Computed values

Crystal; Space group; System; Theory; Median speed (heat carriers along the best direction) [km/s]; Median lifetime (heat carriers along the best direction) [ps]
CuSbTe2; Pnma; at 300 K; r2SCAN+rVV10; 1.2; 16